DFT results

| crystal | symmetry | functional | result |
|---|---|---|---|
| bismuth aluminum ruthenium oxide (BiAlRuO6) | P4_2nm, tetragonal | r2SCAN shifted to the HSE06 gap | refractive index perpendicular to the c axis at 589 nm 2.94; n_c(589 nm) 1.96 |
| cesium thallium oxide (CsTlO2) | R-3m, rhombohedral | r2SCAN shifted to the HSE06 gap | refractive index perpendicular to the c axis at 589 nm 2.40; n_c(589 nm) 2.30 |
| cesium actinium neptunium telluride (Cs3AcNp2Te6) | C2/m, monoclinic | r2SCAN+rVV10 shifted to the HSE06 gap | refractive index at 589 nm for light polarized nearly perpendicular to the ab plane 2.46; principal refractive index at 589 nm (8° from a) 2.76; RI at 589 nm (along b) 3.10 |
| lanthanum chromium tungsten oxide (LaCrWO6) | P-31c, trigonal | r2SCAN+U shifted to the HSE06 gap | refractive index perpendicular to the c axis at 589 nm 2.19; n_c(589 nm) 2.12 |
| C15H13F | Cc | r2SCAN+rVV10 shifted to the HSE06 gap | refractive index at 589 nm for light polarized nearly perpendicular to the ab plane 1.73; RI at 589 nm (along b) 1.91; principal refractive index at 589 nm (3° from a) 1.93 |
| rubidium neodymium thulium oxide (Rb3NdTm2O6) | C2/m, monoclinic | r2SCAN shifted to the HSE06 gap | RI (λ = 589 nm, ⊥ ab plane) 1.82; real part of the refractive index for E ∥ a at 589 nm 1.89; RI at 589 nm (along b) 1.89 |
| Sr2TeI2 | P-3m1, trigonal | r2SCAN+rVV10 shifted to the HSE06 gap | refractive index perpendicular to the c axis at 589 nm 2.13; n_c(589 nm) 2.11 |
| C7H14ClNO2 | P2_1/m, monoclinic | r2SCAN+rVV10 shifted to the HSE06 gap | RI at 589 nm (along b) 1.60; n_c(589 nm) 1.65; refractive index n at 589 nm for polarisation normal to (100) 1.65 |